DFT results

We ran DFT-r2SCAN on Ce1 In2 Ir1 (Cmcm, orthorhombic) and found that its cohesive energy Ec is 4.63 eV atom⁻¹, its density is 10.21 g cm⁻³ and its formation enthalpy with spin-orbit coupling is -0.652 eV atom⁻¹.
We ran DFT-r2SCAN on Al5 Fe6 Ge1 (P2/m, monoclinic) and found that its cohesive energy Ec is 4.30 eV atom⁻¹ and its density is 5.85 g cm⁻³.
When Hg1 P2 (P2_1/c, monoclinic) is calculated with DFT-r2SCAN, the cohesive energy Ec is 2.41 eV atom⁻¹, the density is 6.26 g cm⁻³ and the formation enthalpy with spin-orbit coupling is -0.022 eV atom⁻¹.
We ran DFT-r2SCAN on BaSr3Ag2 (C2/m) and found that its cohesive energy Ec is 2.38 eV atom⁻¹ and its density is 4.03 g cm⁻³.
When Cd1 Hg1 S2 (P-4m2, tetragonal) (1 + 1 superlattice) is calculated with AFQMC, the cohesive energy Ec is 2.427 eV atom⁻¹.
We ran DFT-r2SCAN on Ca3 Sr4 (I4/mmm, tetragonal) and found that its cohesive energy Ec is 1.89 eV atom⁻¹ and its density is 2.21 g cm⁻³.
When In1 Sr4 Zn1 (P4/mmm, tetragonal) is calculated with DFT-r2SCAN, the cohesive energy Ec is 2.10 eV atom⁻¹ and the density is 3.75 g cm⁻³.
When Ba3 Sr4 (C2/m, monoclinic) is calculated with DFT-r2SCAN, the cohesive energy Ec is 1.87 eV atom⁻¹ and the density is 2.96 g cm⁻³.
We ran DFT-r2SCAN on O12 Ru2 Y5 (C2/m, monoclinic) and found that its cohesive energy Ec is 6.52 eV atom⁻¹ and its density is 5.65 g cm⁻³.
We ran r2SCAN+rVV10 on In1 O1 Y3 (P-1, triclinic) and found that its cohesive energy Ec is 5.25 eV atom⁻¹ and its density is 5.16 g cm⁻³.
When Ba2 Ca3 Sr5 (C2/m, monoclinic) is calculated with DFT-r2SCAN, the cohesive energy Ec is 1.89 eV atom⁻¹ and the density is 2.50 g cm⁻³.
When Na1 Np1 Po2 (R-3m, rhombohedral) is calculated with r2SCAN+rVV10, the cohesive energy Ec is 3.79 eV atom⁻¹ and the density is 8.05 g cm⁻³.
When Ce3 Nb1 O4 S3 (Pbam, orthorhombic) is calculated with DFT-r2SCAN, the cohesive energy Ec is 6.47 eV atom⁻¹ and the density is 5.66 g cm⁻³.
When Mn1 N8 Na4 Np3 (P-1, triclinic) is calculated with DFT-r2SCAN, the cohesive energy Ec is 4.61 eV atom⁻¹, the density is 7.26 g cm⁻³ and the formation enthalpy with spin-orbit coupling is -0.963 eV atom⁻¹.